First-principles data

Within CHGNet 0.3.0 (machine-learned potential), MnCu₂TeO₆ (R3, no. 146) is found to have a conventional cell volume (hexagonal axes, 30 atoms) of 339.3 Å³ and a volume per atom of 11.31 Å³.
Within MACE-MPA-0 (machine-learned potential), Mn₂FeCo (P4/mmm, no. 123) is found to have a cell volume V (4 atoms) of 46.85 Å³.
Cd₂ZnS₂Se (P3m1, no. 156) was studied in SevenNet-0 (machine-learned potential), where its volume of the conventional unit cell equals 303.4 Å³, its number of formula units Z equals 2 and its volume per atom equals 25.28 Å³.
Within GGA-PBEsol, Ga₃BNAs₃ (Amm2, no. 38) is found to have a volume of the unit cell (Z = 2) of 274.9 Å³ and a volume per atom of 17.18 Å³.
BaCu₂O₂ (I4₁/amd, no. 141) was studied in r²SCAN, where its volume of the unit cell (Z = 4) equals 329.4 Å³.
Within PET-MAD-S 1.6 (machine-learned potential), Sc₃InS (Pm-3m, no. 221) is found to have a volume of the unit cell of 112.9 Å³ and a number of atoms in the cell of 5.
Within r²SCAN, Ti₆Co₇ (R-3m, no. 166) is found to have a unit-cell volume (hexagonal axes) of 510.5 Å³ and a number of formula units Z of 3.
Within r²SCAN+rVV10, In₂SeS (P3m1, no. 156) is found to have a volume of the unit cell of 128.7 Å³ and a number of formula units Z of 1.